Calculated properties

r²SCAN+rVV10 gives Mg2ZnTe3 (space group Cc) a main component Vzz of the EFG tensor at Zn of -0.35 ×10²¹ V/m², an asymmetry parameter η of the Zn EFG tensor of 0.21, an absolute value of the nuclear quadrupole coupling constant of zinc of 1.02 MHz and a highest ν_NQR(Zn) of 0.303 MHz.
r²SCAN gives NaCeOsH6 (space group F-43m) a main component Vzz of the EFG tensor at Na of 0.00 ×10²¹ V/m², a main component Vzz of the EFG tensor at Ce of 0.00 ×10²¹ V/m², a main component Vzz of the EFG tensor at Os of 0.00 ×10²¹ V/m², a main component Vzz of the EFG tensor at H of 1.01 ×10²¹ V/m², an asymmetry parameter η of the H EFG tensor of 0.27 and an absolute value of the nuclear quadrupole coupling constant of hydrogen of 0.070 MHz.
r²SCAN+rVV10 predicts that Rb4AgAuBi2 (space group C2/m) has a main component Vzz of the EFG tensor at Bi of -29.9 ×10²¹ V/m², an asymmetry parameter η of the Bi EFG tensor of 0.86, an absolute value of the nuclear quadrupole coupling constant of bismuth of 305 MHz and a highest ν_NQR(Bi) of 47.6 MHz.
r²SCAN+U+rVV10 predicts that Rb2CuHgBr6 (space group P2_1/c) has a main component Vzz of the EFG tensor at Rb of 1.79 ×10²¹ V/m², an asymmetry parameter η of the Rb EFG tensor of 0.94, an absolute value of the nuclear quadrupole coupling constant of rubidium of 5.77 MHz, a highest ν_NQR(Rb) of 3.29 MHz, a main component Vzz of the EFG tensor at Cu of -7.98 ×10²¹ V/m² and an asymmetry parameter η of the Cu EFG tensor of 0.01.
r²SCAN gives cryolite-type Na3AlH6 a main component Vzz of the EFG tensor at Al of -0.28 ×10²¹ V/m², an asymmetry parameter η of the Al EFG tensor of 0.97, an absolute value of the nuclear quadrupole coupling constant of aluminum of 0.977 MHz and a highest ν_NQR(Al) of 0.260 MHz.
r²SCAN predicts that Ca3CuIrO6 (space group C2/c) has a main component Vzz of the EFG tensor at Cu of -4.76 ×10²¹ V/m², an asymmetry parameter η of the Cu EFG tensor of 0.30, an absolute value of the nuclear quadrupole coupling constant of copper of 25.3 MHz and a highest ν_NQR(Cu) of 12.9 MHz.
r²SCAN+rVV10 predicts that C12H5CrF10O2P (space group P-1) has a main component Vzz of the EFG tensor at Cr of 4.42 ×10²¹ V/m², an asymmetry parameter η of the Cr EFG tensor of 0.37, an absolute value of the nuclear quadrupole coupling constant of chromium of 16.0 MHz, a highest ν_NQR(Cr) of 8.20 MHz, a main component Vzz of the EFG tensor at P of -10.2 ×10²¹ V/m² and an asymmetry parameter η of the P EFG tensor of 0.22.
r²SCAN gives Sr2CuIO6 (space group I4/m) a main component Vzz of the EFG tensor at Sr of -3.95 ×10²¹ V/m², an asymmetry parameter η of the Sr EFG tensor of 0.00, an absolute value of the nuclear quadrupole coupling constant of strontium of 29.1 MHz, a highest ν_NQR(Sr) of 4.85 MHz, a main component Vzz of the EFG tensor at Cu of -1.13 ×10²¹ V/m² and an asymmetry parameter η of the Cu EFG tensor of 0.00.